First-principles data

We ran r²SCAN on Ti6TaRu5 (space group Immm) and found that its 44 component of the elastic stiffness tensor in Voigt notation is 76.6 GPa, its 55 component of the elastic stiffness tensor in Voigt notation is 115 GPa and its 66 component of the elastic stiffness tensor in Voigt notation is 75.6 GPa.
We ran PBEsol + spin-orbit coupling on Ba2PtCu (space group R3m) and found that its ρ (I ∥ a) at room temperature is 43 μΩ·cm and its ρ (I ∥ c) at room temperature is 41 μΩ·cm.
We ran r²SCAN on eta-W6Ni6C and found that its bare conduction-electron plasma energy E_p is 2.33 eV, its plasmonic quality factor −ε_1/ε_2 at 633 nm is 0.17, its solar absorptance of an opaque sample is 34 %, its luminous transmittance T_lum for a 10 nm thin film is 17 % and its average interband ε₂ between 800 and 2500 nm is 70.
When C5H5CdCl3N4 (space group P2_1/c, No. 14) is calculated with r2SCAN+rVV10, the E_hull is 219 meV/atom, the cohesive energy per atom is 4.45 eV/atom and the theoretical density is 2.37 g/cc.
When YAg2BiSe4 (space group P2/m, No. 10) is calculated with HSE, the calculated band gap is 0.9 eV.
We ran r²SCAN on Sr2CrNpS6 (space group P21/c) and found that its absolute value of the spin moment μ_S at the Cr site (SOC included) is 2.69 μB, its absolute value of the spin moment μ_S at the Np site (SOC included) is 2.21 μB and its net spin magnetic moment including spin–orbit interaction is 4.90 μB per formula unit.
When FeB4 on Ge(110) is calculated with r2SCAN with HSE06 band edges (remark: this method failed its lab check), the electron barrier height is 0.51 eV and the hole barrier height is 0.14 eV.
When amorphous Si51C28N15H6 at 2.191 g/cm³ is calculated with r2SCAN+rVV10 (remark: a learned potential made the glass; this method failed its lab check; its conductivities tend to be low), the κ at room temperature in the Allen-Feldman model is 0.788 W/mK and the D_th at room temperature is 0.468 mm²/s.
When CsAuSiH6 (space group P1, No. 1) is calculated with r2SCAN shifted to the HSE06 gap, the direct-transition absorption onset at α = 1 × 10⁴ cm⁻¹ is 4.91 eV, the calculated offset of the absorption onset above the band gap is 0.07 eV, the direct-transition absorption onset at α = 10 × 10⁴ cm⁻¹ is 5.11 eV, the direct absorption coefficient at 589 nm is 0.00 per μm and the ideal solar conversion efficiency of a 0.5 micron thick PV cell without phonon-assisted absorption is 0.0 %.
When BiCuF6 (space group R-3, No. 148) is calculated with r2SCAN+U, the absolute value of the nuclear quadrupole coupling constant of copper is 1.47 MHz, the highest nuclear quadrupole resonance frequency of copper is 0.742 MHz, the EFG tensor eigenvalue V_zz for F is 14.5 ×10²¹ V/m² and the EFG asymmetry (F) is 0.24.
When the random-alloy phase of ZnSe1−xSx (x = 0.109) (space group F-43m, No. 216) is calculated with r²SCAN, the average volume per atom is 22 Å^3/atom.
We ran GGA-PBEsol on TiTa2Ge2 (space group P4/mbm) and found that its softest optical mode frequency at q = 0 (negative if unstable) is 75.83 cm⁻¹.